Crystal	Space group	Functional	Remark	Net magnetic moment [μB per formula unit]
Cu2Co	P-3m1	HSE	-	2.03
Hf3Re2In	P4/mmm	r²SCAN	-	0.00
ThCr2Ge2	I4/mmm	r²SCAN	-	0.00
RbSc15O4	P-6m2	r²SCAN	the magnetic order is undecided	8.04
ZrSeS	P3m1	r2SCAN+D4	-	0.00
GdPd6Ag	Fm-3m	r²SCAN	the magnetic order is undecided	0.00
LiBO2	P4_12_12	r²SCAN	-	0.00
Li3CeBi2Se6	C2/m	r²SCAN	-	1.00
Co3Pd	Pmm2	r²SCAN	another spin order may be lower	5.82
TlOCl	R-3m	r2SCAN+rVV10	-	0.00
Ca2N	P63/mmc	r2SCAN+rVV10	-	0.00
GdAg2	I4/mmm	r2SCANh	in its own antiferromagnetic order	0.00
VIr2Al8	C2/m	r²SCAN	-	0.00
YScCuS2Te2O14	P1	optPBE-vdW	another spin order may be lower	1.00
Y4ZrSi3	I4/mcm	r²SCAN	-	3.93
MnCoP	Pnma	MS2	-	3.03
Ir2Si3Te3	R-3	r2SCAN+rVV10	-	0.00
K2CoF2Br2	C2/m	r2SCAN+rVV10	-	3.00
anticotunnite Li2S	-	r2SCAN+rVV10	-	0.00
ZrCl	R-3m	r2SCAN+D4	-	0.00
NaMo6Se2S6	R-3	r²SCAN	the magnetic order is undecided	1.17
Co2Li11	I-43m	LAK	not the ground state	2.88
Sr2VMoO6	Pmmm	r2SCAN+U	-	0.00
MnVOF5·4H2O	P2_1	r2SCAN+U+rVV10	the magnetic order is undecided	0.00
BaPbBeO4	Pnma	r²SCAN	-	0.00
TiIrBe4	F-43m	r²SCAN	-	0.00
Zr2TiGe6	Cmcm	r²SCAN	-	0.00
CaCoSi2O6	C2/c	PBE+U	other calculations of this phase find no net moment	3.0
Pd2Ni3	I4/mmm	GGA-PBE	another spin order may be lower	2.5
Ti2WO	P4/nmm	r²SCAN	-	0.00
CsInNpCl6	P312	r2SCAN+rVV10	-	3.00
famatinite-type Cu3AsSe4	-	r²SCAN	-	0.00